Calculated properties

Within LDA, LiAuGe2 [P-6m2] is found to have a unit cell volume of 113.9 Å³, a number of atoms in the cell of 4 and a volume per atom of 28.46 Å³.

rhombohedral CaCP2 [R-3m] was studied in PBEsol, where its unit cell volume (hexagonal axes) equals 315.3 Å³ and its number of formula units Z equals 3.

Within AM05, rhombohedral KScSe2 [R-3m] is found to have a unit-cell volume (hexagonal axes, 12 atoms) of 309.1 Å³ and a volume per atom of 25.76 Å³.

Within r²SCAN+rVV10, orthorhombic Nb3SiSe6 [Pnma] is found to have a unit cell volume (40 atoms) of 868.8 Å³.